Compound & Space group & Theory & Result \\
\hline
tetragonal Ti$_2$Cu$_4$GaAl & P4/mmm, No. 123 & DFT-r2SCAN & mean atoms-in-molecules (AIM) charge on Ti 1.35 e; mean atoms-in-molecules (AIM) charge on Cu -0.97 e; mean atoms-in-molecules (AIM) charge on Ga -0.12 e; mean atoms-in-molecules (AIM) charge on Al 1.32 e \\
monoclinic Sr$_2$P$_2$S$_6$ & P2$_1$/c, No. 14 & DFT-r2SCAN & mean atoms-in-molecules (AIM) charge on Sr 1.59 e; mean atoms-in-molecules (AIM) charge on P 1.35 e; mean atoms-in-molecules (AIM) charge on S -0.98 e \\
tetragonal CaCo$_4$Si$_6$ & I$\bar{4}$2m, No. 121 & DFT-r2SCAN & mean atoms-in-molecules (AIM) charge on Ca 1.33 e; mean atoms-in-molecules (AIM) charge on Co -0.79 e; mean atoms-in-molecules (AIM) charge on Si 0.30 e \\
trigonal PbSn$_2$Se$_3$ & P$\bar{3}$m1, No. 164 & r2SCAN+rVV10 & mean atoms-in-molecules (AIM) charge on Pb 0.90 e; mean atoms-in-molecules (AIM) charge on Sn 0.93 e; mean atoms-in-molecules (AIM) charge on Se -0.92 e \\
cubic MgCo & Fd$\bar{3}$m, No. 227 & DFT-r2SCAN & mean atoms-in-molecules (AIM) charge on Mg 1.41 e; mean atoms-in-molecules (AIM) charge on Co -1.41 e \\
Np2C3 & I-43d & DFT-r2SCAN & mean atoms-in-molecules (AIM) charge on Np 1.61 e; mean atoms-in-molecules (AIM) charge on C -1.07 e \\
CuTaS2 & P63/mmc & DFT-r2SCAN & mean atoms-in-molecules (AIM) charge on Cu 0.40 e; mean atoms-in-molecules (AIM) charge on Ta 1.63 e; mean atoms-in-molecules (AIM) charge on S -1.01 e \\
tetragonal LaAuZnAl$_2$ & I$\bar{4}$m2, No. 119 & DFT-r2SCAN & mean atoms-in-molecules (AIM) charge on La 1.50 e; mean atoms-in-molecules (AIM) charge on Au -2.17 e; mean atoms-in-molecules (AIM) charge on Zn -0.75 e; mean atoms-in-molecules (AIM) charge on Al 0.71 e \\
tetragonal CuGaAl & P4/nmm, No. 129 & DFT-r2SCAN & mean atoms-in-molecules (AIM) charge on Cu -1.73 e; mean atoms-in-molecules (AIM) charge on Ga 0.14 e; mean atoms-in-molecules (AIM) charge on Al 1.59 e \\
rhombohedral CsLiB$_2$Br$_8$ & R$\bar{3}$, No. 148 & r2SCAN+rVV10 & mean atoms-in-molecules (AIM) charge on Cs 0.85 e; mean atoms-in-molecules (AIM) charge on Li 0.92 e; mean atoms-in-molecules (AIM) charge on B 1.51 e; mean atoms-in-molecules (AIM) charge on Br -0.60 e \\
tetragonal ScHfFeCu & P4mm, No. 99 & DFT-r2SCAN & mean atoms-in-molecules (AIM) charge on Sc 1.44 e; mean atoms-in-molecules (AIM) charge on Hf 1.26 e; mean atoms-in-molecules (AIM) charge on Fe -1.42 e; mean atoms-in-molecules (AIM) charge on Cu -1.28 e \\
orthorhombic BaCaAuTe$_3$ & Cmcm, No. 63 & r2SCAN+rVV10 & mean atoms-in-molecules (AIM) charge on Ba 1.40 e; mean atoms-in-molecules (AIM) charge on Ca 1.45 e; mean atoms-in-molecules (AIM) charge on Au -0.39 e; mean atoms-in-molecules (AIM) charge on Te -0.82 e \\